First-principles data

formula	space group	system	theory	remark	result
Ag1 Au1 P3	C2/m	-	HSE06 + spin-orbit coupling	-	undoped conductivity σ divided by scattering time τ at 300 K 2.8e-05 ×10¹⁸ per Ω m s; undoped conductivity σ divided by scattering time τ at 600 K 0.016 ×10¹⁸ per Ω m s; undoped conductivity σ divided by scattering time τ at 900 K 0.18 ×10¹⁸ per Ω m s
Ca(001) on CaF2(110) (fluorite structure)	-	-	r2SCAN+rVV10	this method failed a lab check: a work of adhesion's change between two substrates	reversible work per unit area to separate the interface into two free surfaces 0.48 J m⁻²; work of adhesion W_ad (at most 2γ_metal) 0.48 J m⁻²; Young contact angle θ_Y 97 deg
Ge2 Mg1 O7 Zn4	R3m	-	HSE03	-	computed energy band gap 0.9 eV
Ag1 Au1 Ba1 Ge1 Se4	C2	-	HSE06 + spin-orbit coupling	-	relaxation-time-normalized electrical conductivity of the undoped crystal along its most conductive axis at 600 K 0.0012 ×10¹⁸ per Ω m s; relaxation-time-normalized electrical conductivity of the undoped crystal along its most conductive axis at 900 K 0.032 ×10¹⁸ per Ω m s; undoped electrical conductivity over relaxation time along the second principal axis at 600 K 0.0010 ×10¹⁸ per Ω m s; undoped electrical conductivity over relaxation time along the second principal axis at 900 K 0.025 ×10¹⁸ per Ω m s; undoped electrical conductivity over relaxation time along the third principal axis at 600 K 0.00086 ×10¹⁸ per Ω m s; undoped electrical conductivity over relaxation time along the third principal axis at 900 K 0.022 ×10¹⁸ per Ω m s
M2-phase VO2	-	-	r2SCAN+U	-	N_v at 300 K 2.5e+20 per cm³; valence-band separation E_v1 − E_v2 within the VBM spin channel 0.04 eV; magnitude of the VBM offset between spin channels 0.83 eV
SrBi2O4	C2/m	La on Sr's site, in the growth that favours it most	r2SCAN+rVV10 with HSE06 band edges	further charges may be stable	formation energy with the Fermi level at midgap -0.47 eV
Ag6Al	-	(101) film, about 9 Å thick ({771} on the underlying cubic axes), with Cu for the outermost Ag	r²SCAN	-	E_vac − E_F 4.2 eV
C1 N4 Ta5	P6_3/mmc	V_C× defect	r²SCAN	-	M_tot(with vacancy) − M_tot(pristine) 0.00 Bohr magnetons
Ag5 Pd4	I4/mmm	-	r²SCAN	-	stiffness matrix element C11 208 GPa; stiffness matrix element C12 78.8 GPa; stiffness matrix element C13 120 GPa; stiffness matrix element C33 168 GPa; stiffness matrix element C44 64.2 GPa; stiffness matrix element C66 25.2 GPa
Co1 Cu1 Ni1 Ti1	F-43m	-	r²SCAN	-	θ_CW -173 K
L12 Cu3Ag	Pm-3m	-	SevenNet-0 (machine-learned potential)	-	volume per atom 13 Å^3/atom
Al4 Ba1 O7	Pmn2_1	Si_Al defect, 4b position, fractional coordinates 0.12, 0.68, 0.48	r2SCAN with HSE06 band edges	-	transition level (1+/1-) above E_v 5.70 eV; transition level (1+/1-) below E_c 0.36 eV
Au1 Fe2 Ni4	Imm2	-	EAM (force field)	-	volume per atom 12 Å^3/atom
a-GeAsTeSe (atomic ratio Ge:As:Te:Se = 18:39:28:15)	-	-	r2SCAN with HSE06's shift	a learned potential made the glass; this method failed a lab check: Tauc gap, between like materials	computed Tauc gap 0.906 eV
Br8 In1 Pu1 Sn2	P-1	-	r2SCAN+U	-	E_hull 41 meV per atom; ρ_calc 4.58 g/cm^3
Ca3La3(BO3)5	P63mc	-	r²SCAN	-	hole–LO-phonon Fröhlich coupling α_h 4.56; h⁺ polaron binding energy 280 meV; polaron-renormalized hole effective mass 5.3 m0; averaged LO-phonon energy E_LO 57 meV
YPdF5	P-1	-	r²SCAN	-	effective electron mass at 21° to the c direction 1.5 m0; m_e* at 22° from b 2.0 m0
Ca1 Cu2 Sc1 Si2	P-3m1	in the unit cell of CaScCu2Ge2	MACE-MPA-0 (machine-learned potential)	-	min. optical phonon freq. at Γ (imag. as negative) 92.20 1/cm
Cr1 N3 Zn2	Cmc2_1	-	r²SCAN	-	plasma frequency ω_p 0.84 eV; Fermi velocity v_F (rms) 1.50 ×10⁵ m/s; ρ_0 × λ 113 ×10⁻¹⁶ Ω m²; minimum unscreened plasma frequency 0.56 eV; Drude plasma energy (maximum over directions) 1.04 eV; ρλ along the most favorable axis 79.5 ×10⁻¹⁶ Ω m²
C2H8ClN5O	P-1	-	r2SCAN + spin-orbit coupling	-	valence-band spin-splitting energy 0.00 meV; coefficient α of the SOC-induced valence-band spin splitting 0.00 eV Å; spin splitting of the conduction band 0.00 meV; spin-splitting strength α in the conduction band 0.00 eV Å
Gd2 Rb2 S1 Te3	P3m1	-	r2SCAN+rVV10	-	conduction-band density-of-states effective mass 1.1 m0; effective conduction band density of states (300 K) 2.8e+19 per cm³; energy difference from the first conduction band to the next with the same spin 0.00 eV; valence-band hole effective mass 0.68 m0; hole DOS mass m_dh 1.6 m0; N_v at 300 K 5.1e+19 per cm³
Ni1 Y3 Zn2	Pnma	-	r²SCAN	-	ΔH_f -0.4 eV per atom
BaCuAlSi2	I-4m2	(100) surface, 6.5 Å film	r²SCAN	-	E_vac − E_F 3.7 eV
Ba1 N6	Fddd	-	HSE06	-	computed energy band gap 5.0 eV